First-principles data

Q: What does HSE06 + SOC give for holes in RbZn4P3 (space group P4/mmm)?
A: The absolute Seebeck coefficient S(T = 900 K) at doping level N = 1e+18 cm⁻³ is 471 μV/K, the absolute Seebeck coefficient S(T = 900 K) at doping level N = 1e+19 cm⁻³ is 511 μV/K, the absolute Seebeck coefficient S(T = 900 K) at doping level N = 1e+20 cm⁻³ is 317 μV/K and the absolute Seebeck coefficient S(T = 900 K) at doping level N = 1e+21 cm⁻³ is 133 μV/K.